Calculated properties

## Cs2PtVS4 [Fddd]
r2SCAN+rVV10 results
Cs-site V_zz: 5.58 ×10²¹ V/m²
EFG asymmetry parameter η at the Cs site: 0.83
abs(C_Q) for Cs: 0.463 MHz
frequency of the uppermost Cs NQR line: 0.092 MHz
V-site V_zz: 3.08 ×10²¹ V/m²
EFG asymmetry parameter η at the V site: 0.59

## C34H32N2S2 [P-1]
r2SCAN+rVV10 results
effective hole mass m_h parallel to [01−1]: 0.72 mₑ